Calculated properties

| crystal | space group | case | theory | remark | result |
|---|---|---|---|---|---|
| Tl2SnPbBr6 | R3, #146 | - | r²SCAN | - | hole mass (harmonic mean over directions) 0.389 m_e |
| Sc2Si4O11 | P-1, #2 | at a pressure of 3 GPa | MGGAC | doubtful | hole mass (harmonic mean over directions) 4.913 m_e |
| Fr2RbBiF6 | Fm-3m, #225 | - | HSE12 | - | hole mass (harmonic mean over directions) 1.769 m_e; shear modulus (Hill average) 10.16 GPa; Young's modulus (Hill average) 27.05 GPa; elastic constant C11 56.43 GPa; elastic constant C12 11.85 GPa; elastic constant C44 5.63 GPa |
| SnGe3RuP4 | P1 | - | r²SCAN | - | hole mass (harmonic mean over directions) 1.120 m_e; energy of mixing from Ge4RuP4 and Sn4RuP4 in the P1 structure 34.97 meV/atom |
| CH8N4O4Te | P-1 | - | r2SCAN+D3(BJ) | - | hole mass (harmonic mean over directions) 2.614 m_e |
| Zn2GeSiAs4 | I-4 | - | r²SCAN | - | hole mass (harmonic mean over directions) 0.163 m_e |
| B3P2N | P3m1, #156 | - | LDA | - | hole mass (harmonic mean over directions) 0.392 m_e |
| CuBS2 | P21 | -0.75% uniaxial strain along [001] | mBJ | doubtful | hole mass (harmonic mean over directions) 2.078 m_e |
| silver hexafluorotitanate | P-31m, #162 | - | MS2 | - | hole mass (harmonic mean over directions) 5.451 m_e |
| CaSeO3 | P21/c | +1.5% biaxial strain in the (010) plane | r²SCAN | doubtful | hole mass (harmonic mean over directions) 3.665 m_e |
| Rb2K2AgAuAs2 | Pm, #6 | - | r²SCAN | doubtful | hole mass (harmonic mean over directions) 3.517 m_e |
| LiRhS2 | R-3m, #166 | - | mTASK | - | hole mass (harmonic mean over directions) 1.365 m_e |
| RbZnP | P4/nmm, #129 | - | mBJ | doubtful | hole mass (harmonic mean over directions) 0.643 m_e |
| HfSn2S5Se | Cm, #8 | - | r2SCAN+rVV10 | doubtful | hole mass (harmonic mean over directions) 0.557 m_e |
| Rb2InGaAs2H2 | P3m1, #156 | 1:1 superlattice | optB88-vdW | doubtful: the gap is so narrow that the bands may be inverted | hole mass (harmonic mean over directions) 0.158 m_e |
| rhombohedral lanthanum aluminium oxide | R-3c, #167 | +2.4% [1-100]/[11-20] shear strain | r²SCAN | - | hole mass (harmonic mean over directions) 1.501 m_e; energy relative to the unstrained cell 2.146 meV/atom; shear stress 2.891 GPa |
| Rb2PbCd2Se4 | C2/m, #12 | - | GGA-PBEsol | doubtful | hole mass (harmonic mean over directions) 0.998 m_e |
| BeTlSbCl6 | P3, #143 | - | rev-vdW-DF2 | doubtful | hole mass (harmonic mean over directions) 2.175 m_e |
| KSr2AsO | P4/mmm, #123 | - | r²SCAN | - | hole mass (harmonic mean over directions) 0.339 m_e |
| CuGa3P2S2 | P-4m2, #115 | - | r²SCAN | - | hole mass (harmonic mean over directions) 0.435 m_e |
| Mg2ZnGeO4 | C2/m, #12 | - | GGA-PBEsol | - | hole mass (harmonic mean over directions) 1.578 m_e; shear modulus (Hill average) 69.87 GPa; Young's modulus (Hill average) 181.7 GPa; median energy of the optical transitions 6.219 eV; Poisson's ratio (Hill average) 0.300 |
| Bi2Sb2S3Te3 | P2/m, #10 | 2D sheet, 1 monolayer | rVV10 | doubtful: the gap is so narrow that the bands may be inverted | hole mass (harmonic mean over directions) 0.221 m_e |
| CsRbCdSnCl6 | R3 | - | vdW-DF3-opt2 | - | hole mass (harmonic mean over directions) 0.699 m_e |
| C4H6N4O3S2 | P-1, #2 | at a pressure of 3 GPa | rVV10 | doubtful | hole mass (harmonic mean over directions) 4.384 m_e |
| In3AlP3As | Cm, #8 | -1.2% biaxial strain parallel to (010) | r²SCAN | - | hole mass (harmonic mean over directions) 0.222 m_e; energy relative to the unstrained cell 3.181 meV/atom; mean in-plane stress, positive in tension -1.718 GPa |
| ordered Zr0.75Ti0.25S2 | P-43m, #215 | - | r²SCAN | doubtful | hole mass (harmonic mean over directions) 0.798 m_e |
| Mg2MnSe3 | Imm2, #44 | - | BEEF-vdW | doubtful | hole mass (harmonic mean over directions) 0.502 m_e |
| RuN3O3Br | P6_3mc, #186 | using the FeN3O3Br cell parameters | r2SCAN+rVV10 | doubtful | hole mass (harmonic mean over directions) 2.374 m_e |
| C4O6 | P2_1/c, #14 | - | PBEsol+D3(BJ) | doubtful | hole mass (harmonic mean over directions) 5.396 m_e |
| magnesium silicon arsenide | Pna2_1, #33 | - | GGA-PBEsol | - | hole mass (harmonic mean over directions) 0.288 m_e; shear modulus (Hill average) 26.59 GPa; Young's modulus (Hill average) 69.79 GPa; Poisson's ratio (Hill average) 0.312; longitudinal speed of sound in a polycrystal 5.210 km/s |
| NaAgIn2Se3Te | P1, #1 | - | PBEsol+D3 | - | hole mass (harmonic mean over directions) 0.232 m_e |
| Pb4CdS5 | R-3m, #166 | - | GGA-PBEsol | - | hole mass (harmonic mean over directions) 0.223 m_e; shear modulus (Hill average) 27.02 GPa; Young's modulus (Hill average) 71.09 GPa; elastic constant C11 95.36 GPa; elastic constant C12 47.62 GPa |